According to r²SCAN, C₄CaHg [P6/mmm] has a total spin moment per formula unit of 0.00 μB.

At the r²SCAN level, C₁₂F₆GePb₂ [P1] shows a total spin moment per formula unit of 0.00 μB.

According to HSE06, dichromium tritelluride [R3̄] has a total spin moment per formula unit of 6.05 μB.

At the r2SCAN+rVV10 level, Al₂In₄S₉ [P6₃cm] shows a total spin moment per formula unit of 0.00 μB.

At the rMS-RPBEl level, Li₂O₃U [C2/m] (remark: another spin order may be lower) shows a total spin moment per formula unit of 2.00 μB.

According to r²SCAN, Ca₃O₇Ti₂ [Cmc2₁] has a total spin moment per formula unit of 0.00 μB.

At the r2SCAN+rVV10 level, Cu3ZnTe4 [I-42m] shows a total spin moment per formula unit of 0.00 μB.

At the r2SCAN+rVV10 level, BaBr₄Sr [Pmc2₁] shows a total spin moment per formula unit of 0.00 μB.

According to r²SCAN, NiAs-type AuSn has a total spin moment per formula unit of 0.00 μB.

According to r²SCAN, NbRh₆Si₄ [P6̄m2] has a total spin moment per formula unit of 0.00 μB.

According to r²SCAN, S₉V₅ [Cm] (remark: the magnetic order is undecided) has a total spin moment per formula unit of 2.01 μB.

According to PBE, B₂C₂Y [Pbam] has a total spin moment per formula unit of 0.00 μB.